DFT results

Compound	Space group	Functional	Result
ZrVO4 (zirconium vanadium oxide)	Pc	PET-OMat-S (machine-learned potential)	cell volume (12 atoms) 133.0 Å³
SrCaZr2O6 (strontium calcium zirconium oxide)	P4/mmm	SCAN	volume of the unit cell (10 atoms) 140.6 Å³
Co1 Cr1 P3 Pd1 Sr1	P21/m	r2SCAN	volume of the conventional unit cell (14 atoms) 242.6 Å³
SrCaO2 (strontium calcium oxide)	P4/mmm	WC	volume of the conventional unit cell (4 atoms) 61.52 Å³; volume per atom 15.38 Å³
Sc-Pt-Zn compound ScPt2Zn3	P6/mmm	PBEsol	unit cell volume 95.22 Å³; number of atoms in the cell 6
SnSe	F-43m	PBE	unit-cell volume 309.6 Å³; number of atoms in the cell 8; volume per atom 38.70 Å³
Zr2Co4Ga3	Cmce	r2SCAN	volume of the unit cell 513.0 Å³; number of atoms in the cell 36
W-Ag compound WAg	Pm-3m	PBE	volume of the conventional unit cell (2 atoms) 33.28 Å³
full-Heusler Ru2MnSb	-	PBE	conventional cell volume 242.7 Å³; number of formula units Z 4
B8 C4 Nb2 Ti1 V9	Cmmm	r2SCAN	volume of the conventional unit cell (Z = 2) 461.3 Å³
ScTaO4 (scandium tantalum oxide)	P-4m2	LDA	unit-cell volume (Z = 1) 60.56 Å³
MnAl6Ge2 (manganese aluminum germanide)	P-62m	PBEsol	volume of the conventional unit cell (9 atoms) 141.7 Å³
Rh-Cd-Zn compound Rh2CdZn3	Cmmm	MS0	conventional cell volume 172.1 Å³; number of atoms in the cell 12
monoclinic ZrO2	P21/c	SevenNet-l3i5 (machine-learned potential)	volume of the unit cell 146.8 Å³; number of formula units Z 4
Li3CoGa3O8 (lithium cobalt gallium oxide)	R-3m	r²SCAN+U	volume of the unit cell (hexagonal axes, 45 atoms) 415.4 Å³
Mo-Ru compound MoRu3	Pmmn	r2SCAN	cell volume 111.9 Å³; number of atoms in the cell 8; volume per atom 13.98 Å³